Calculated properties

Q: What does r²SCAN give for rhombohedral La2FeRu3 (R-3m, no. 166)?
A: The log moment slope with log volume is 2.58 and the hydrostatic bulk modulus is 125 GPa.

Task: estimate the r²SCAN result for monoclinic Y6C3Te2 (C2/m, no. 12).
Answer: log moment slope with log volume 1.06 and hydrostatic bulk modulus 76.4 GPa

Q: What does r²SCAN give for hcp Tm (P63/mmc) (remark: 4f moments left out)?
A: The log moment slope with log volume is 0.49 and the hydrostatic bulk modulus is 45.3 GPa.
Measurements on Tm (P63/mmc) find a bulk modulus of 44.5 GPa (hexagonal).

Q: What does r²SCAN give for trigonal Hf3VP4 (P3m1, no. 156)?
A: The log moment slope with log volume is 2.15 and the hydrostatic bulk modulus is 133 GPa.

Task: estimate the r²SCAN result for tetragonal La2Y2Ge2O (I4/mmm, no. 139).
Answer: log moment slope with log volume 1.98 and hydrostatic bulk modulus 75.0 GPa

Q: What does r²SCAN give for FePtSb4 (P2/m)?
A: The log moment slope with log volume is 3.68 and the hydrostatic bulk modulus is 86.4 GPa.

Q: What does r²SCAN give for tetragonal YV2Al4 (I4/mmm, no. 139)?
A: The log moment slope with log volume is 1.73 and the hydrostatic bulk modulus is 102 GPa.

Q: What does r²SCAN give for hexagonal GdRh3 (P63/mmc, no. 194)?
A: The log moment slope with log volume is 0.15 and the hydrostatic bulk modulus is 177 GPa.

Q: What does r²SCAN give for LiAg3Ru2O6 (C2/m)?
A: The log moment slope with log volume is 0.09 and the hydrostatic bulk modulus is 113 GPa.

Q: What does r²SCAN give for tetragonal Ti2CrAg (P4/mmm, no. 123)?
A: The log moment slope with log volume is 2.84 and the hydrostatic bulk modulus is 107 GPa.

Task: estimate the r²SCAN result for Y2ScMg (P4/mmm).
Answer: log moment slope with log volume 1.43 and hydrostatic bulk modulus 43.0 GPa

Q: What does r²SCAN give for hexagonal V6Ga5 (P63/mmc, no. 194)?
A: The log moment slope with log volume is 7.19 and the hydrostatic bulk modulus is 132 GPa.

Q: What does r²SCAN give for tetragonal CrSiPO (P4/nmm, no. 129)?
A: The log moment slope with log volume is 0.35 and the hydrostatic bulk modulus is 52.8 GPa.

Q: What does r²SCAN give for Y2HfFe9 (R-3m)?
A: The log moment slope with log volume is 0.82 and the hydrostatic bulk modulus is 119 GPa.

Task: estimate the r²SCAN result for PrFeSi (P4/nmm) (remark: 4f moments left out).
Answer: log moment slope with log volume 0.78 and hydrostatic bulk modulus 73.4 GPa

Task: estimate the r²SCAN result for SrCrN3 (Cmcm).
Answer: log moment slope with log volume 1.45 and hydrostatic bulk modulus 96.3 GPa

Task: estimate the r²SCAN result for Ti5CoPd4 (Pmm2).
Answer: log moment slope with log volume 1.28 and hydrostatic bulk modulus 154 GPa

Q: What does r²SCAN give for rhombohedral Ba3Sr3NbO8 (R-3m, no. 166)?
A: The log moment slope with log volume is 4.17 and the hydrostatic bulk modulus is 75.6 GPa.

Task: estimate the r²SCAN result for orthorhombic VCoP (Pnma, no. 62).
Answer: log moment slope with log volume 3.54 and hydrostatic bulk modulus 212 GPa

Task: estimate the r2SCAN+rVV10 result for Rb4La3CeSe8 (R-3m).
Answer: log moment slope with log volume 0.06 and hydrostatic bulk modulus 36.4 GPa

Q: What does r²SCAN give for tetragonal Ti3S (P42/n, no. 86)?
A: The log moment slope with log volume is 13.1 and the hydrostatic bulk modulus is 149 GPa.

Q: What does r²SCAN give for cubic Mn2WAl (Fm-3m, no. 225)?
A: The log moment slope with log volume is 1.15 and the hydrostatic bulk modulus is 150 GPa.

Q: What does r²SCAN give for epsilon-Fe2N?
A: The log moment slope with log volume is 0.91 and the hydrostatic bulk modulus is 169 GPa.
Measurements on Fe2N (ζ, Pbcn) find a bulk modulus of 162 GPa.

Task: estimate the r²SCAN result for tetragonal Co2ZnGa (P4/mmm, no. 123).
Answer: log moment slope with log volume 2.68 and hydrostatic bulk modulus 144 GPa